{"formula": "hexagonal Ti4GaSn", "sg": "P-6m2", "xc": "r2SCAN+SOC", "unit cell volume (Z = 1) [Å³]": 102.7, "volume per atom [Å³]": 17.11}
{"formula": "trigonal LiMnScCl6", "sg": "P-31c", "xc": "r2SCAN+U", "unit cell volume [Å³]": 391.9, "number of atoms in the cell": 18}
{"formula": "monoclinic InP3N4", "sg": "Cm", "xc": "r²SCAN", "remark": "doubtful: it relaxed to a cell whose proportions differ from the given one's by over 8%", "unit cell volume (Z = 2) [Å³]": 235.1, "volume per atom [Å³]": 14.69}
{"formula": "orthorhombic Fr2MgSeS", "sg": "Ima2", "xc": "r²SCAN", "unit cell volume [Å³]": 743.8, "number of atoms in the cell": 20, "volume per atom [Å³]": 37.19}
{"formula": "zinc-blende InSb", "sg": "F-43m", "xc": "RPBE", "unit cell volume [Å³]": 303.0, "number of atoms in the cell": 8}
{"formula": "Fe(BF4)2", "sg": "C2/m", "xc": "r2SCAN+U+rVV10", "unit cell volume (Z = 2) [Å³]": 249.3, "volume per atom [Å³]": 11.33}
{"formula": "orthorhombic CsRbMoO4", "sg": "Pnma", "xc": "HSE06", "unit cell volume [Å³]": 627.5, "number of formula units Z": 4}
{"formula": "Fe3Mn2", "sg": "I4/mmm", "xc": "MEAM (force field)", "unit cell volume [Å³]": 119.4, "number of atoms in the cell": 10}
{"formula": "triclinic Ga10AlSbP12", "sg": "P1", "xc": "PBEsol", "unit cell volume (24 atoms) [Å³]": 494.8, "volume per atom [Å³]": 20.61}
{"formula": "tetragonal VPd5Ag2", "sg": "I4/mmm", "xc": "r²SCAN", "unit cell volume [Å³]": 244.6, "number of atoms in the cell": 16, "volume per atom [Å³]": 15.29}
{"formula": "tetragonal In3ClF2", "sg": "P4/nmm", "xc": "r2SCAN+rVV10", "unit cell volume [Å³]": 267.7, "number of formula units Z": 2}
{"formula": "tetragonal Cu2BeGeTe4", "sg": "I-4", "xc": "r2SCAN+rVV10", "unit cell volume [Å³]": 403.8, "number of atoms in the cell": 16, "volume per atom [Å³]": 25.24}
{"formula": "tetragonal MnFe", "sg": "P4/mmm", "xc": "MACE-MPA-0 (machine-learned potential)", "unit cell volume [Å³]": 21.53, "number of formula units Z": 1, "volume per atom [Å³]": 10.77}
{"formula": "magnesium aluminum oxide spinel", "xc": "MACE-MPA-0 (machine-learned potential)", "unit cell volume (56 atoms) [Å³]": 543.2}
{"formula": "monoclinic HfZrCoSi2", "sg": "C2/m", "xc": "PBEsol", "unit cell volume (20 atoms) [Å³]": 309.1}
{"formula": "beta-TeI", "sg": "C2/m", "xc": "rev-vdW-DF2", "unit cell volume (16 atoms) [Å³]": 615.0}
{"formula": "Au10SnGe", "sg": "P-1", "xc": "LDA", "unit cell volume [Å³]": 205.3, "number of formula units Z": 1}
{"formula": "tetragonal MoCu2", "sg": "P4/mmm", "xc": "r2SCAN+SOC", "unit cell volume (Z = 1) [Å³]": 51.16, "volume per atom [Å³]": 17.05}
{"formula": "Ta6CN5", "sg": "P-6m2", "xc": "PET-OMat-S (machine-learned potential)", "unit cell volume [Å³]": 132.5, "number of formula units Z": 1}
{"formula": "Au2RuTe3", "sg": "Pm", "xc": "r2SCAN+rVV10", "unit cell volume (78 atoms) [Å³]": 1806, "volume per atom [Å³]": 23.16}
{"formula": "trigonal HfSiC2", "sg": "P3m1", "xc": "PET-OMat-S (machine-learned potential)", "unit cell volume [Å³]": 106.2, "number of formula units Z": 2, "volume per atom [Å³]": 13.27}
{"formula": "Th3P4-type U3Sb4", "xc": "r2SCAN+rVV10", "unit cell volume [Å³]": 780.4, "number of atoms in the cell": 28}
{"formula": "tetragonal ThSbSe", "sg": "P4/nmm", "xc": "SevenNet-0 (machine-learned potential)", "unit cell volume (6 atoms) [Å³]": 161.7, "volume per atom [Å³]": 26.95}
{"formula": "rhombohedral BaRa2Al3Si3H3", "sg": "R3", "xc": "r²SCAN", "unit cell volume (hexagonal axes) [Å³]": 795.2, "number of formula units Z": 3, "volume per atom [Å³]": 22.09}
{"formula": "hexagonal Na2Li9Ti19WB48", "sg": "P6mm", "xc": "r²SCAN", "unit cell volume (Z = 1) [Å³]": 800.3}
{"formula": "tetragonal Ca5InSi2", "sg": "I4/mcm", "xc": "r²SCAN", "unit cell volume (32 atoms) [Å³]": 926.1}
{"formula": "hexagonal Zr5Si3O", "sg": "P6_3/mcm", "xc": "r²SCAN", "unit cell volume [Å³]": 303.1, "number of formula units Z": 2, "volume per atom [Å³]": 16.84}
{"formula": "CaWO4", "sg": "I41/a", "xc": "PBEsol", "unit cell volume [Å³]": 308.3, "number of formula units Z": 4, "volume per atom [Å³]": 12.84}
{"formula": "B1 zirconium mononitride", "xc": "r²SCAN", "unit cell volume [Å³]": 96.55, "number of atoms in the cell": 8}
{"formula": "tetragonal Co3Rh5", "sg": "P4/mmm", "xc": "r²SCAN", "unit cell volume (Z = 1) [Å³]": 103.6, "volume per atom [Å³]": 12.95}
{"formula": "trigonal WSeTe", "sg": "P-3m1", "xc": "rev-vdW-DF2", "unit cell volume (Z = 2) [Å³]": 137.8}
{"formula": "tetragonal RuMn2Al3", "sg": "P4/mmm", "xc": "PBEsol", "unit cell volume (6 atoms) [Å³]": 76.91}